Simulation summary

## LaRuIn4 [Pmma]
PET-OMat-S (machine-learned potential) results
B0: 70 GPa

## ZrTi2Rh3 [P4/mmm]
r²SCAN results
B0: 188 GPa

## Sc4NiAl3 [P4/mmm]
r²SCAN results
B0: 88 GPa

## Cl2H5N [Imm2]
vdW-DF2 results
B0: 16 GPa

## Al3Rh2W [P4/mmm]
PET-MAD-S 1.6 (machine-learned potential) results
B0: 191 GPa

## Mo2Nb2W3 [C2/m]
r²SCAN results
B0: 262 GPa

## IrPTe [Pbca]
r²SCAN results
B0: 158 GPa

## O3SbSr [C2/m]
r²SCAN results
B0: 142 GPa